L21 Rh$_2$CuSn
functional: HSEsol
E$_{form}$: -0.56 eV/atom

Mg$_5$In$_2$Sn in Immm
functional: r²SCAN
computed SOC-corrected band gap: 0.00 eV

lutetium oxide in Pbcn
functional: r²SCAN
lowest Γ-point phonon frequency excluding acoustic modes (imaginary reported as negative): 74.79 cm-1
mean high-frequency relative permittivity: 4.113
mean long-wavelength refractive index: 2.028
experiment: Lu2O3 (Ia-3): electronic permittivity 4, refractive index 1.91 (ceramic)

CsBeScTe$_3$ in Cmcm
functional: r2SCAN+rVV10
energy above the convex hull: 0.0 meV atom⁻¹
E$_{coh}$ per atom: 3.89 eV/atom
theoretical density: 4.89 g cm⁻³
heat of formation with spin-orbit effects included: -1.146 eV/atom

Cd$_4$Zn$_3$S$_6$Se in R3m, 4 GPa
functional: r²SCAN
remark: without LO-TO splitting
highest Γ-point phonon frequency: 359 cm-1

cubic ZrRh$_3$(110)/cubic InAs(110) interface, fit 2
functional: r2SCAN+rVV10
remark: this method failed a lab check: work of separation
separation work: 2.80 J m⁻²

Fm-3m Cu(110) on P63/mmc MoTe2(0001), fit 2
functional: r2SCAN+rVV10
shortest nearest-neighbor distance across the interface: 2.59 angstrom
interfacial dipole: 0.344 eV

NaPH2 in C2/c
functional: r²SCAN
P–H nearest-neighbor distance: 1.43 angstrom
Na–H nearest-neighbor distance: 2.66 angstrom

anti-K2NiF4-type K$_4$OBr$_2$, (110) facet, a half layer of K termination above K$_2$OBr$_2$
functional: r2SCAN+rVV10
surface energy γ: 0.29 J m⁻²

Ba$_5$P$_2$OSe in Cmc2$_1$
functional: r2SCAN+rVV10
electric field gradient V$_{zz}$ at O: 1.34 ×10²¹ V/m²
asymmetry parameter η of the O EFG tensor: 0.83
O quadrupolar coupling magnitude: 0.827 MHz
highest pure quadrupole resonance frequency of oxygen: 0.225 MHz
electric field gradient V$_{zz}$ at Se: -1.77 ×10²¹ V/m²
asymmetry parameter η of the Se EFG tensor: 0.10

Sn$_3$Te$_2$Se in Pnma
functional: HSE06
computed bandgap: 0.69 eV

SnS2 on HfNCl
functional: r2SCAN+rVV10 with HSE06 band edges
remark: this method failed a lab check: barrier for holes
ΔE$_v$ (HfNCl relative to SnS$_2$): -0.0860 eV